KSrLa₃Te₁₀ in No. 107 | rev-vdW-DF2 | theoretical band gap 0.00 eV
Ba2ScHO3 in I4mm | r2SCAN | rms thermal displacement of Ba atoms parallel to c at 298 K 0.080 Å | Ba RMS displacement ⊥ c at 298 K 0.088 Å | rms thermal displacement of Sc atoms parallel to c at 298 K 0.084 Å | Sc RMS displacement ⊥ c at 298 K 0.065 Å | rms thermal displacement of O atoms parallel to c at 298 K 0.104 Å | O RMS displacement ⊥ c at 298 K 0.098 Å